CaPdCu [Imma], (211) surface
functional: r²SCAN
workfunction: 3.2 eV

hexagonal MoS2 (0001) deposited on Sb2Te2Se (0001)
functional: r2SCAN+rVV10
work of separation W_sep: 0.283 J/m^2
minimum interfacial distance: 3.55 Å
interfacial dipole shift: 0.129 eV

(101)-oriented BaMg2InGa surface [I4mm, #107], half a layer of Ba termination above Mg
functional: r²SCAN
workfunction: 2.6 eV

Ag2GaBSe4 [I-4, #82], antisite gallium on the silver sublattice, Wyckoff position 2a (0, 0, 0)
functional: r2SCAN with HSE06 band edges
remark: further charges may be stable
unpaired electron count at charge +2: 0.00
unpaired electron count at charge +1: 1
unpaired electron count at charge 0: 0.00